{"compound": "Ga2Pd5Zr", "space_group": "I4/mmm, no. 139", "method": "r²SCAN", "product of resistivity and electron mean free path along the least favourable axis [×10⁻¹⁶ Ω m²]": 29.5}
{"compound": "Bi2In3Sr", "space_group": "C2/m, no. 12", "method": "r2SCAN+rVV10", "product of resistivity and electron mean free path along the least favourable axis [×10⁻¹⁶ Ω m²]": 52.2}
{"compound": "Ga2In2Ag5", "space_group": "C2/m, no. 12", "method": "r²SCAN", "product of resistivity and electron mean free path along the least favourable axis [×10⁻¹⁶ Ω m²]": 14.5}
{"compound": "AlTaTi2C2", "space_group": "P63/mmc, no. 194", "method": "r²SCAN", "product of resistivity and electron mean free path along the least favourable axis [×10⁻¹⁶ Ω m²]": 22.1}
{"compound": "CoK2Br2Cl4", "space_group": "C2/m, no. 12", "method": "r2SCAN+U+rVV10", "product of resistivity and electron mean free path along the least favourable axis [×10⁻¹⁶ Ω m²]": 103, "degree of spin polarization of the current [%]": 94}
{"compound": "In3PdBa2", "space_group": "Cm, no. 8", "method": "r²SCAN", "product of resistivity and electron mean free path along the least favourable axis [×10⁻¹⁶ Ω m²]": 93.4}
{"compound": "Zn3Pt12Ge", "space_group": "P4/mmm, no. 123", "method": "r²SCAN", "product of resistivity and electron mean free path along the least favourable axis [×10⁻¹⁶ Ω m²]": 14.3}
{"compound": "BaCa4Au5", "space_group": "P4/mmm", "method": "r²SCAN", "product of resistivity and electron mean free path along the least favourable axis [×10⁻¹⁶ Ω m²]": 18.1}
{"compound": "W8V", "space_group": "I4/mmm, no. 139", "method": "r²SCAN", "product of resistivity and electron mean free path along the least favourable axis [×10⁻¹⁶ Ω m²]": 10.1}
{"compound": "BaMgAgAl", "space_group": "R3m", "method": "r²SCAN", "product of resistivity and electron mean free path along the least favourable axis [×10⁻¹⁶ Ω m²]": 34.6}
{"compound": "Au3Pd12Co", "space_group": "P4/mmm, no. 123", "method": "r²SCAN", "product of resistivity and electron mean free path along the least favourable axis [×10⁻¹⁶ Ω m²]": 9.78, "degree of spin polarization of the current [%]": 27}
{"compound": "TbCoSi2", "space_group": "Cmcm", "method": "r²SCAN", "product of resistivity and electron mean free path along the least favourable axis [×10⁻¹⁶ Ω m²]": 34.8}
{"compound": "ZnRuSc2C", "space_group": "P4/mmm, no. 123", "method": "r²SCAN", "product of resistivity and electron mean free path along the least favourable axis [×10⁻¹⁶ Ω m²]": 24.4}
{"compound": "CeMnAl2", "space_group": "Cmcm", "method": "r²SCAN", "product of resistivity and electron mean free path along the least favourable axis [×10⁻¹⁶ Ω m²]": 110}
{"compound": "Zr6Bi2Te", "space_group": "Amm2", "method": "r²SCAN", "product of resistivity and electron mean free path along the least favourable axis [×10⁻¹⁶ Ω m²]": 27.2}
{"compound": "Pr2Co15Ga2", "space_group": "R-3m", "method": "r²SCAN", "product of resistivity and electron mean free path along the least favourable axis [×10⁻¹⁶ Ω m²]": 19.1, "degree of spin polarization of the current [%]": 58}
{"compound": "SnFe2", "space_group": "Pnma, no. 62", "method": "r²SCAN", "product of resistivity and electron mean free path along the least favourable axis [×10⁻¹⁶ Ω m²]": 13.7, "degree of spin polarization of the current [%]": 70}
{"compound": "Pd3Li4Si", "space_group": "R32, no. 155", "method": "r²SCAN", "product of resistivity and electron mean free path along the least favourable axis [×10⁻¹⁶ Ω m²]": 22.6}
{"compound": "bct Sn", "space_group": "I4/mmm, no. 139", "method": "r²SCAN", "product of resistivity and electron mean free path along the least favourable axis [×10⁻¹⁶ Ω m²]": 6.72}
{"compound": "SnNiTi10Sb4", "space_group": "I422, no. 97", "method": "r²SCAN", "product of resistivity and electron mean free path along the least favourable axis [×10⁻¹⁶ Ω m²]": 45.3}
{"compound": "AgMg5Se6", "space_group": "C2/m", "method": "r²SCAN", "product of resistivity and electron mean free path along the least favourable axis [×10⁻¹⁶ Ω m²]": 70.6}
{"compound": "Hf2VCr3", "space_group": "R-3m", "method": "r²SCAN", "product of resistivity and electron mean free path along the least favourable axis [×10⁻¹⁶ Ω m²]": 17.2, "degree of spin polarization of the current [%]": 1}
{"compound": "MoWV", "space_group": "C2/m, no. 12", "method": "r²SCAN", "product of resistivity and electron mean free path along the least favourable axis [×10⁻¹⁶ Ω m²]": 8.84}
{"compound": "AlGa2AgCa", "space_group": "I-4m2, no. 119", "method": "r²SCAN", "product of resistivity and electron mean free path along the least favourable axis [×10⁻¹⁶ Ω m²]": 14.4}
{"compound": "Co6Mn6Hf", "space_group": "Immm, no. 71", "method": "r²SCAN", "product of resistivity and electron mean free path along the least favourable axis [×10⁻¹⁶ Ω m²]": 17.6, "degree of spin polarization of the current [%]": 66}
{"compound": "Ru6FeTa5", "space_group": "Immm, no. 71", "method": "r²SCAN", "product of resistivity and electron mean free path along the least favourable axis [×10⁻¹⁶ Ω m²]": 41.4}
{"compound": "Zn3Ag3Mg", "space_group": "P63/m, no. 176", "method": "r²SCAN", "product of resistivity and electron mean free path along the least favourable axis [×10⁻¹⁶ Ω m²]": 13.8}
{"compound": "MnSbTe", "space_group": "P21/c, no. 14", "method": "r2SCAN+rVV10", "product of resistivity and electron mean free path along the least favourable axis [×10⁻¹⁶ Ω m²]": 67.8, "degree of spin polarization of the current [%]": 99}
{"compound": "Al4Zn3AuCa2", "space_group": "P-4m2, no. 115", "method": "r²SCAN", "product of resistivity and electron mean free path along the least favourable axis [×10⁻¹⁶ Ω m²]": 15.2}
{"compound": "Pt5ZrAs", "space_group": "P4/mmm, no. 123", "method": "r²SCAN", "product of resistivity and electron mean free path along the least favourable axis [×10⁻¹⁶ Ω m²]": 36.1}
{"compound": "CaZn2Si2", "space_group": "I4/mmm", "method": "r²SCAN", "product of resistivity and electron mean free path along the least favourable axis [×10⁻¹⁶ Ω m²]": 33.1}
{"compound": "ZnPtNiHf", "space_group": "I-4m2, no. 119", "method": "r²SCAN", "product of resistivity and electron mean free path along the least favourable axis [×10⁻¹⁶ Ω m²]": 53.4}